First-principles data

At the r2SCAN level, the 99Ru Mössbauer spectrum of TiRuO4 in Cmmm shows a Ru Mössbauer isomer shift with respect to ruthenium metal of -0.23 mm/s, a signed quadrupole coupling constant (QCC) of Ru of 1.56 mm/s, a principal component of the electric field gradient at the ruthenium site of 20.2 ×10²¹ V/m² and a Ru-site field-gradient asymmetry parameter of 0.06.
According to r2SCAN, the 99Ru Mössbauer spectrum of Li3Mg2O6Ru in C2/m, monoclinic has a Ru Mössbauer isomer shift with respect to ruthenium metal of 0.08 mm/s, a signed quadrupole coupling constant (QCC) of Ru of 0.06 mm/s, a principal component of the electric field gradient at the ruthenium site of 0.73 ×10²¹ V/m² and a Ru-site field-gradient asymmetry parameter of 0.75.